When triclinic Co2K5O4 [P-1, #2] is calculated with r2SCAN, the unit cell volume (Z = 2) is 444.2 Å³.
When tetragonal cadmium aluminate [P-42m, #111] is calculated with PBEsol, the volume of the unit cell (7 atoms) is 91.44 Å³.
When hexagonal Ag3Mg6La2 [P-62m, #189] is calculated with r2SCAN, the unit cell volume is 275.0 Å³ and the number of atoms in the cell is 11.
When beta-bismuth(III) arsenate is calculated with r2SCAN, the unit cell volume is 303.8 Å³, the number of formula units Z is 4 and the volume per atom is 12.66 Å³.
We ran PBEsol on rhombohedral Zr2CN [R-3m, #166] and found that its unit cell volume (hexagonal axes) is 147.3 Å³ and its number of atoms in the cell is 12.
When hexagonal Ga3CuIr2Th3 [P-62m, #189] is calculated with r2SCAN, the conventional cell volume (9 atoms) is 184.7 Å³ and the volume per atom is 20.52 Å³.
We ran PET-MAD-S 1.6 (machine-learned potential) on monoclinic AgPtY [P2_1/m, #11] and found that its conventional cell volume is 122.0 Å³ and its number of atoms in the cell is 6.
We ran r2SCAN+rVV10 on SbInPAs [R3m] (remark: doubtful: the cells may differ in a second way, such as a distortion that only some of them made, so their differences needn't come from the stated change) and found that its unit-cell volume (hexagonal axes) is 363.5 Å³, its number of atoms in the cell is 12 and its volume per atom is 30.29 Å³.
We ran SevenNet-l3i5 (machine-learned potential) on BiInF6 [R-3] (remark: doubtful: it relaxed to a cell whose proportions differ from the given one's by over 8%) and found that its unit cell volume (hexagonal axes, 24 atoms) is 456.5 Å³.
When orthorhombic CrTi2Si6 [C222, #21] is calculated with PBEsol, the cell volume V is 235.1 Å³ and the number of formula units Z is 2.
We ran r2SCAN on tetragonal AgPrS2 [P-42_1m, #113] and found that its volume of the conventional unit cell (8 atoms) is 195.1 Å³ and its volume per atom is 24.39 Å³.
When rhombohedral thorium nitride fluoride [R-3m, #166] is calculated with r2SCAN+rVV10, the cell volume (hexagonal axes, Z = 24) is 1115 Å³.
When orthorhombic ZnPt5Mg4Ge5 [Pnma, #62] is calculated with r2SCAN, the unit cell volume is 1016 Å³ and the number of formula units Z is 4.
We ran PET-OMAD-S (machine-learned potential) on rhombohedral ZrIn3La3Te8 [R-3m, #166] and found that its volume of the unit cell (hexagonal axes, Z = 3) is 1592 Å³.
When tetragonal ZnCuTa [I4mm, #107] is calculated with r2SCAN, the conventional cell volume (Z = 2) is 85.86 Å³.
We ran r2SCAN+rVV10 on monoclinic HgAg2Cl6 [P2_1/c, #14] and found that its cell volume V (18 atoms) is 438.8 Å³.